[r2SCAN+U] CaMnAs2O7 [P21/c]: nearest neighbours (As–O) = 1.66 Å, nearest neighbours (Mn–O) = 2.06 Å, nearest neighbours (Ca–O) = 2.32 Å
[r²SCAN] monoclinic Fe3NiPt6 [P21/m, #11]: nearest neighbours (Ni–Pt) = 2.58 Å, nearest neighbours (Fe–Pt) = 2.61 Å
[r²SCAN] monoclinic Nb4W4Mo3 [C2/m, #12]: nearest neighbours (Nb–Mo) = 2.73 Å, nearest neighbours (W–W) = 2.74 Å, nearest neighbours (W–Mo) = 2.75 Å, nearest neighbours (Nb–Nb) = 2.78 Å
[r²SCAN] rhombohedral MgRh2Sn4 [R-3m, #166]: nearest neighbours (Rh–Sn) = 2.71 Å, nearest neighbours (Mg–Rh) = 2.72 Å